First-principles data

crystal & space group & functional & net magnetic moment [μB per formula unit] \\
\hline
LaFe$_{2}$Ga$_{2}$ & I4/mmm, No. 139 & DFT-PBEsol & 3.36 \\